First-principles data

Q: What does GGA-PBE give for Eu5O5Br3 in P3m1?
A: The total magnetic moment per formula unit is 32.00 μB.

Q: What does GGA-PBE give for Mo4Fe2B in No. 227 (remark: another spin order may be lower)?
A: The total magnetic moment per formula unit is 3.4 μB.

Q: What does GGA-PBEsol give for Ni2MnSb in No. 221 (remark: another spin order may be lower)?
A: The total magnetic moment per formula unit is 4.22 μB.

Q: What does r2SCAN+D4 give for Pt2TeSeS2 in No. 26?
A: The total magnetic moment per formula unit is 0.00 μB.

Q: What does r²SCAN give for linzhiite (FeSi2) (remark: the magnetic order is undecided)?
A: The total magnetic moment per formula unit is 0.15 μB.

Task: estimate the PBE+U result for Pb3ZnV2O9 in P-3m1.
Answer: total magnetic moment per formula unit 0.00 μB

Task: estimate the r2SCAN+rVV10 result for HfTa2Bi in P4/nmm.
Answer: total magnetic moment per formula unit 0.00 μB

Task: estimate the r²SCAN result for Mn5Fe2 in No. 12 (remark: the magnetic order is undecided).
Answer: total magnetic moment per formula unit 0.00 μB

Q: What does r²SCAN give for NiAs-type CrTe (remark: not the ground state)?
A: The total magnetic moment per formula unit is 0.00 μB.

Q: What does r²SCAN give for ScFe4Ru in No. 216?
A: The total magnetic moment per formula unit is 11.2 μB.

Task: estimate the HSE result for L10 NiFe in No. 123.
Answer: total magnetic moment per formula unit 3.72 μB

Q: What does GGA-PBE give for Co6B2Sn5 in No. 189?
A: The total magnetic moment per formula unit is 0.00 μB.